Crystal	lab value	Theory	Computed Eg^dir [eV]	Bandgap calculated with spin–orbit coupling (SOC) [eV]
corderoite (Hg3S2Cl2)	optical gap 3.2 eV, band gap 2.56 eV (indirect)	hybrid DFT (HSE06)	3.16	3.12